Computed values

* ordered NbS$_{1.5}$Se$_{0.5}$ (space group #156): PBE+D3(BJ) unit cell volume 115.9 Å³, number of atoms in the cell 6
* RhSn$_{4}$ (space group #152): HSE06 cell volume V 345.5 Å³, number of formula units Z 3